Calculations on LuNbO4 (space group P2/c) with r2SCAN meta-GGA yield an average on-site IFC (Lu) of 210 N/m, an average on-site IFC (Nb) of 560 N/m and an average on-site IFC (O) of 225 N/m. With r2SCAN meta-GGA, we obtain for Pr<sub>2</sub>TiO<sub>5</sub> (space group Pnma, #62) an average on-site IFC (Pr) of 208 N/m, an average on-site IFC (Ti) of 456 N/m and an average on-site IFC (O) of 181 N/m. Calculations on beryllium oxide (space group P6<sub>3</sub>/m, #176) with r2SCAN meta-GGA yield an average on-site IFC (Be) of 280 N/m and an average on-site IFC (O) of 330 N/m. Calculations on Y<sub>2</sub>CuInS<sub>4</sub> (space group Cmcm, #63) with r2SCAN meta-GGA yield an average on-site IFC (Y) of 128 N/m, an average on-site IFC (Cu) of 62 N/m, an average on-site IFC (In) of 21 N/m and an average on-site IFC (S) of 104 N/m. Calculations on Mg<sub>2</sub>ZnO<sub>3</sub> (space group Cc, #9) with r2SCAN meta-GGA yield an average on-site IFC (Mg) of 221 N/m, an average on-site IFC (Zn) of 175 N/m and an average on-site IFC (O) of 211 N/m. With r2SCAN meta-GGA, we obtain for CsLiN2H4S2O6 (space group P-1) an average on-site IFC (Cs) of 29 N/m, an average on-site IFC (Li) of 71 N/m, an average on-site IFC (N) of 708 N/m, an average on-site IFC (H) of 261 N/m, an average on-site IFC (S) of 1244 N/m and an average on-site IFC (O) of 377 N/m. With r2SCAN meta-GGA, we obtain for CaSn<sub>2</sub>O<sub>5</sub> (space group P-1, #2) an average on-site IFC (Ca) of 160 N/m, an average on-site IFC (Sn) of 409 N/m and an average on-site IFC (O) of 209 N/m. With r2SCAN+rVV10, we obtain for BaIn<sub>2</sub>As<sub>2</sub> (space group P2/m, #10) an average on-site IFC (Ba) of 66 N/m, an average on-site IFC (In) of 106 N/m and an average on-site IFC (As) of 109 N/m.